K3P11 (space group Pbcn, #60)
functional: HSE
theoretical Eg: 2.59 eV

CsBiO3 (space group R-3, #148)
functional: r²SCAN
theoretical Eg: 1.58 eV

Ag2Hf(PO4)2 (space group P-3, #147), NM calculation
functional: r2SCANh
theoretical Eg: 3.74 eV

LiGaAl3As3Se2 (space group Imm2, #44)
functional: HSE
theoretical Eg: 2.32 eV

ReBr4 (space group C2/m)
functional: HSE
theoretical Eg: 1.67 eV

Cs2K3TlCl6 (space group C2/m, #12)
functional: r2SCAN+rVV10
theoretical Eg: 4.56 eV

Ca3LaAs3 (space group R3c)
functional: HSE
theoretical Eg: 1.03 eV

NaLaP4O12 (space group P21/c, #14)
functional: r²SCAN
theoretical Eg: 6.10 eV